First-principles data

| compound | symmetry | method | formation energy [eV/atom] |
|---|---|---|---|
| RaThF6 | R-3m, no. 166 | r2SCAN+rVV10 | -4.25 |